Calculations on La₄IrSn₃ (Pmm2, #25) with r²SCAN yield a plasma energy of 2.31 eV, a root-mean-square Fermi velocity of 2.83 ×10⁵ m/s, an electrical resistivity times electron MFP of 28.4 ×10⁻¹⁶ Ω m², a smallest principal plasma frequency of 2.00 eV, a maximum plasma energy ħω_p of 2.77 eV and a resistivity–mean free path product along the best axis of 22.6 ×10⁻¹⁶ Ω m².

With r²SCAN, we obtain for Ni₂Pd₃Au (P4/mmm, #123) an absorptive part ε_2 of the interband dielectric function averaged from 800 to 2500 nm of 38.

Calculations on Na₂ZrI₆ (R3̄, #148) with r2SCAN+rVV10 yield a formation energy from the elements of -1.25 eV/atom.

Calculations on CuAsO₄ (C2/m, #12) with r2SCAN+rVV10 yield a 11 component of the elastic stiffness tensor in Voigt notation of 81.9 GPa, a 12 component of the elastic stiffness tensor in Voigt notation of 47.4 GPa, a 13 component of the elastic stiffness tensor in Voigt notation of 55.6 GPa, a 22 component of the elastic stiffness tensor in Voigt notation of 532 GPa, a 23 component of the elastic stiffness tensor in Voigt notation of 51.4 GPa and a 33 component of the elastic stiffness tensor in Voigt notation of 142 GPa.

With r2SCAN+U, we obtain for LaTi(PO₄)₂ (C2, #5) (at 600 K) a lattice thermal conductivity κ_L of 1.7 W/m·K, a lattice contribution to thermal conductivity in the isotopically pure limit of 1.7 W/m·K, a κ_ph with boundary scattering for 100 nm grains of 1.6 W/m·K, a thermal diffusivity of the lattice of 0.62 mm²/s, a ρc_v of 2.79 MJ/(m³ K) and a heat-capacity-weighted anharmonic linewidth-to-frequency ratio in percent of 5.4.

Calculations on hole transport in Ge₇Si₂₅ (P1, #1) with r2SCAN + spin-orbit coupling (remark: The undoped crystal's own electrons and holes change the coefficient by 10 μV/K or more up to 10¹⁸ per cm³ at 600 K and up to 10¹⁹ at 900 K, and the second set's often at heavier doping and lower temperature too. Those values hang on the gap, and on giving electrons and holes the same relaxation time. r2SCAN usually makes a gap too narrow. HSE06 gives these bands a gap of 1.03 eV) yield a thermoelectric power (TEP) at 600 K with doping of 1e+18 per cubic centimetre of 551 uV/K, a thermoelectric power (TEP) at 600 K with doping of 1e+19 per cubic centimetre of 367 uV/K, a thermoelectric power (TEP) at 600 K with doping of 1e+20 per cubic centimetre of 190 uV/K and a thermoelectric power (TEP) at 600 K with doping of 1e+21 per cubic centimetre of 63 uV/K.

Calculations on CaAl4Si2O10(OH)2 (Cc) with r²SCAN yield an energy above the hull (EAH) of 0.0 meV per atom, an energy of cohesion of 6.04 eV/atom and a ρ of 3.08 g cm⁻³. In experiments on it, the density is 3 g/cm³ (margarite).

Calculations on WSi₄As₂P₄ (P6̄m2, #187) with rev-vdW-DF2 yield a magnetic moment of 0.00 μB per atom.

With r2SCAN+rVV10, we obtain for Ca2YAgSe4 (P2/m) an effective mass of electrons of 0.47 m₀.

Calculations on pyrite PtP₂ with r²SCAN yield an orientation-averaged linear expansion coefficient α(300 K) of 5.2 ppm/K, an average linear thermal expansion coefficient between 300 and 1000 K of 6.0 ppm/K, a fully quasi-harmonic thermal expansion coefficient at 300 K of 5.3 ppm/K, a Grüneisen parameter γ at 300 K of 1.35, a thermal pressure coefficient γ_V at 300 K of 2.9 MPa/K and a zero-point lattice expansion ΔV/V of 0.42 % of volume.

With r²SCAN, we obtain for ScMo₂B₂ (P4/mbm, #127) a G of 173 GPa, a Young's modulus of 415 GPa, a negative ratio of transverse to axial strain of 0.20, a ρ of 7.22 g cm⁻³, a bulk modulus −V(∂P/∂V) of 229 GPa and a universal anisotropy index A^U of 0.03.

With r²SCAN, we obtain for AlB₂ (P6/mmm, #191) a ρ(300 K) of 4.0 μΩ cm.

Calculations on W3Fe5 (P4/mmm) with HSE06 yield a cell volume per atom of 13.5 Å³/atom.

Calculations on TaNiPd₂ (I4/mmm, #139) with r²SCAN yield an abs(C_Q) for Ni of 28.2 MHz, a highest zero-field quadrupole resonance frequency of the Ni nuclei of 14.1 MHz, a principal EFG component V_zz at the Pd site of 1.88 ×10²¹ V/m², a η of the EFG at Pd of 0.00, an abs(C_Q) for Pd of 30.0 MHz and a highest zero-field quadrupole resonance frequency of the Pd nuclei of 9.01 MHz.

Calculations on RuPS (P2₁, #4) with r²SCAN yield a G of 125 GPa, a Young's modulus of 304 GPa, a negative ratio of transverse to axial strain of 0.22, a ρ of 6.01 g cm⁻³, a bulk modulus −V(∂P/∂V) of 179 GPa and a universal anisotropy index A^U of 0.38. Measurements on RuPS (arsenopyrite type, P21/c) find a density of 6.04 g/cm³ (298 K, X-ray density).

Calculations on Ba₅SbTe₂I₂ (C2/m, #12) with r2SCAN+rVV10 yield a magnetic moment of 0.00 μB per atom.